{"compound": "LaMg3In2", "space_group": "Immm, no. 71", "method": "r2SCAN", "resistivity times mean free path along worst axis [×10⁻¹⁶ Ω m²]": 54.7}
{"compound": "Nb4InSnC2", "space_group": "P-6m2, no. 187", "method": "r2SCAN", "resistivity times mean free path along worst axis [×10⁻¹⁶ Ω m²]": 44.0}
{"compound": "Au6Al2Ge", "space_group": "C2/m, no. 12", "method": "r2SCAN", "resistivity times mean free path along worst axis [×10⁻¹⁶ Ω m²]": 20.8}
{"compound": "Ir2ZnIn4", "space_group": "R-3m, no. 166", "method": "r2SCAN", "resistivity times mean free path along worst axis [×10⁻¹⁶ Ω m²]": 16.8}
{"compound": "ZnGa", "space_group": "P4/mmm, no. 123", "method": "r2SCAN", "resistivity times mean free path along worst axis [×10⁻¹⁶ Ω m²]": 6.52}
{"compound": "BaPdAg2Ga4", "space_group": "R-3m, no. 166", "method": "r2SCAN", "resistivity times mean free path along worst axis [×10⁻¹⁶ Ω m²]": 57.6}
{"compound": "Ba3In9Sn2", "space_group": "Immm", "method": "r2SCAN", "resistivity times mean free path along worst axis [×10⁻¹⁶ Ω m²]": 26.5}
{"compound": "HfZr2IrAg2Al3", "space_group": "Amm2, no. 38", "method": "r2SCAN", "resistivity times mean free path along worst axis [×10⁻¹⁶ Ω m²]": 22.6}